{"formula": "LaScPd2Si2", "sg": "P-3m1", "xc": "r2SCAN", "resistivity–mean free path product along the worst axis [×10⁻¹⁶ Ω m²]": 18.9}
{"formula": "FrZnI3", "sg": "Cmc21", "xc": "r2SCAN+rVV10", "root-mean-square displacement of Fr along one axis at 298 K [Å]": 0.206, "root-mean-square displacement of Zn along one axis at 298 K [Å]": 0.163, "root-mean-square displacement of I along one axis at 298 K [Å]": 0.183}
{"formula": "MgGa2SnAs4", "sg": "I-42m", "xc": "r2SCAN and r2SCAN+rVV10", "remark": "signs depend on the cell's orientation", "ionic contribution to the electro-optic coefficient r63 [pm/V]": 1.05, "ionic contribution to the electro-optic coefficient r41 [pm/V]": 1.19}
{"formula": "Sr4Ti3IrO12", "sg": "P4/m, tetragonal", "case": "(100) surface plane, terminated by 2 O over Sr2TiIrO2, from the bulk band edges", "xc": "r2SCAN", "surface ionization energy [eV]": 5.2}
{"formula": "Cs4ON10", "sg": "C2, monoclinic", "case": "(11-1) surface plane", "xc": "r2SCAN+rVV10", "surface energy [J/m²]": 0.3}
{"formula": "LiCaAlF6", "sg": "P-31c", "xc": "r2SCAN", "avg. Bader vol. (Li) [Å³]": 2.8, "avg. Bader vol. (Ca) [Å³]": 11.9, "avg. Bader vol. (Al) [Å³]": 3.0, "avg. Bader vol. (F) [Å³]": 14.4}
{"formula": "Ba4Pt2Ga3", "sg": "C2/m, monoclinic", "xc": "r2SCAN", "resistivity–mean free path product along the worst axis [×10⁻¹⁶ Ω m²]": 49.7}
{"formula": "MgPd2CuGa2", "sg": "P-3m1, trigonal", "xc": "r2SCAN", "reflectance (λ = 450 nm) [%]": 49, "reflectance (λ = 550 nm) [%]": 49, "reflectance (λ = 633 nm) [%]": 59, "reflectance (λ = 650 nm) [%]": 63}
{"formula": "BaAs3", "sg": "C2/m, monoclinic", "case": "-0.8% isotropic strain within the (001) plane", "xc": "PBEsol", "N(E) within ~0.2 eV of EF [states/eV per atom]": 0.133, "strain energy [meV atom⁻¹]": 0.849, "average in-plane stress (tensile positive) [GPa]": -0.606}
{"formula": "Ca3BiP", "sg": "Pnma, orthorhombic", "xc": "r2SCAN+rVV10 and r2SCAN", "αe": 0.813, "polaronic binding energy of a conduction electron [meV]": 18, "Fröhlich coupling constant α for holes": 1.13, "E_bind of the hole polaron [meV]": 25}
{"formula": "GaVO4", "sg": "I-4", "xc": "r2SCAN+rVV10", "average volume per atom [Å^3/atom]": 18}
{"formula": "C24H18Cu2I2N4O3", "sg": "C2, monoclinic", "xc": "r2SCAN+rVV10", "average volume per atom [Å^3/atom]": 10}
{"formula": "La6Al2Ge", "sg": "P-62m, hexagonal", "xc": "r2SCAN", "single-crystal elastic constant C11 [GPa]": 61.9, "single-crystal elastic constant C12 [GPa]": 32.4, "single-crystal elastic constant C13 [GPa]": 31.2, "single-crystal elastic constant C33 [GPa]": 58.7, "single-crystal elastic constant C44 [GPa]": 19.0}
{"formula": "Sc2TiSnC", "sg": "P4/mmm, tetragonal", "xc": "r2SCAN", "resistivity–mean free path product along the worst axis [×10⁻¹⁶ Ω m²]": 26.4}
{"formula": "Rb3Tl2I5", "sg": "C2/m", "xc": "r2SCAN shifted to the HSE06 gap with spin–orbit coupling", "index of refraction at 589 nm almost perpendicular to the ab-plane": 2.04, "refractive index at 589 nm in a direction 5° from the a axis": 2.07, "b-axis refractive index at 589 nm": 2.09}
{"formula": "MgBe2As2", "sg": "P-3m1", "xc": "r2SCAN with spin–orbit coupling", "remark": "The undoped crystal's own electrons and holes change the coefficient by 10 μV/K or more up to 10¹⁸ per cm³ at 900 K, and the second set's often at heavier doping and lower temperature too. Those values hang on the gap, and on giving electrons and holes the same relaxation time. r2SCAN usually makes a gap too narrow. HSE06 gives these bands a gap of 0.84 eV", "Seebeck coefficient S (undoped, DOS scattering, 600 K) [uV/K]": -265, "Seebeck coefficient S (undoped, DOS scattering, 900 K) [uV/K]": -262}